We ran PBEsol on RbRhTe2 [R3m] and found that its unit-cell volume (hexagonal axes) is 346.2 Å³, its number of atoms in the cell is 12 and its volume per atom is 28.85 Å³.

When orthorhombic UNi3Pt2 [No. 44] is calculated with PBEsol, the unit cell volume is 173.7 Å³ and the number of formula units Z is 2.

When tetragonal FrLiHgSe2 [No. 119] is calculated with PET-MAD-S 1.6 (machine-learned potential), the unit cell volume is 302.8 Å³, the number of atoms in the cell is 10 and the volume per atom is 30.28 Å³.

We ran PBEsol on monoclinic In2ZrSnF10 [No. 12] and found that its conventional cell volume (28 atoms) is 575.3 Å³.

We ran LDA on hexagonal Na6CSe [No. 187] and found that its unit-cell volume (Z = 1) is 169.3 Å³.

When GaAl2As3 [P3m1] is calculated with PET-MAD-S 1.6+D3(BJ) (machine-learned potential), the unit cell volume (6 atoms) is 135.2 Å³.

When orthorhombic Ta6WMo [No. 47] is calculated with PBEsol, the unit cell volume is 136.1 Å³ and the number of atoms in the cell is 8.

We ran PBEsol on trigonal Al5GaAs6 [No. 157] and found that its cell volume V (12 atoms) is 274.7 Å³ and its volume per atom is 22.89 Å³.

When rutile TiO2 is calculated with r2SCAN, the unit cell volume is 62.70 Å³ and the number of atoms in the cell is 6.

When hexagonal Ga3Mo6N4 [No. 187] is calculated with r2SCAN, the cell volume V (Z = 1) is 158.7 Å³ and the volume per atom is 12.21 Å³.

We ran r2SCAN on Mo3Si5C8 [P3m1] and found that its unit cell volume (Z = 1) is 181.1 Å³.

We ran PBEsol on triclinic BaSr3Sn4O8 [No. 1] and found that its unit cell volume is 282.0 Å³, its number of formula units Z is 1 and its volume per atom is 17.63 Å³.

We ran PBE on orthorhombic SbGa2P2As [No. 44] and found that its unit cell volume (12 atoms) is 285.8 Å³ and its volume per atom is 23.82 Å³.

We ran SG4 on orthorhombic Ca4Ir2Pt2C3N [No. 69] and found that its unit-cell volume is 807.1 Å³, its number of formula units Z is 4 and its volume per atom is 16.81 Å³.

When TiTaN2 [P4/mmm] is calculated with SevenNet-l3i5 (machine-learned potential), the cell volume is 41.04 Å³ and the number of atoms in the cell is 4.

We ran MACE-MPA-0 (machine-learned potential) on beta-Zr [Im-3m] and found that its unit cell volume is 46.64 Å³, its number of atoms in the cell is 2 and its volume per atom is 23.32 Å³.

We ran PBEsol on orthorhombic ZrTa3Zn2 [No. 42] and found that its conventional cell volume (24 atoms) is 405.5 Å³ and its volume per atom is 16.90 Å³.

We ran PET-OMat-S (machine-learned potential) on trigonal Pb2ZnSSe2 [No. 164] and found that its unit cell volume is 151.3 Å³, its number of atoms in the cell is 6 and its volume per atom is 25.21 Å³.

When InAlAsSb [P3m1] is calculated with SevenNet-0 (machine-learned potential), the unit cell volume is 117.6 Å³ and the number of formula units Z is 1.

We ran r2SCAN on cubic CsRbTc2Cl6 [No. 225] and found that its unit cell volume is 1144 Å³, its number of atoms in the cell is 40 and its volume per atom is 28.60 Å³.

We ran r2SCAN on tetragonal Zr2CoCuSn2 [No. 122] and found that its volume of the unit cell (Z = 4) is 464.4 Å³.

We ran r2SCAN on D024 TiPd3 and found that its unit cell volume is 236.2 Å³, its number of formula units Z is 4 and its volume per atom is 14.76 Å³.

We ran r2SCAN+U+rVV10 on monoclinic FeWCl6 [No. 9] and found that its unit cell volume (Z = 4) is 757.8 Å³.

When tetragonal La5Ga2Bi [No. 140] is calculated with r2SCAN, the volume of the unit cell is 1019 Å³ and the number of formula units Z is 4.

We ran revPBE+D3(BJ) on monoclinic Sr2CN2Cl2 [No. 12] and found that its cell volume V (14 atoms) is 299.7 Å³.

When yuanjiangite (AuSn) is calculated with PBEsol, the volume of the conventional unit cell is 90.22 Å³ and the number of atoms in the cell is 4.

We ran LDA on trigonal Li2BaCaAs2 [No. 164] and found that its cell volume V (6 atoms) is 131.8 Å³.

We ran r2SCAN+rVV10 on rhombohedral LaY3S6 [No. 148] and found that its cell volume (hexagonal axes) is 1604 Å³, its number of atoms in the cell is 60 and its volume per atom is 26.74 Å³.

We ran PBEsol+D3 on orthorhombic Rb4AuI3 [No. 65] and found that its conventional cell volume is 732.4 Å³ and its number of atoms in the cell is 16.

When Rb2Cd2SbBi [P4mm] is calculated with PET-MAD-S 1.6 (machine-learned potential), the unit cell volume is 211.1 Å³, the number of atoms in the cell is 6 and the volume per atom is 35.18 Å³.

When hexagonal LuAl3C3 [No. 194] is calculated with r2SCAN, the volume of the unit cell (14 atoms) is 169.4 Å³.

When monoclinic BaNd2Ti3O10 [No. 11] is calculated with HSE06 (remark: it relaxed far from the starting structure), the unit cell volume is 836.5 Å³ and the number of atoms in the cell is 64.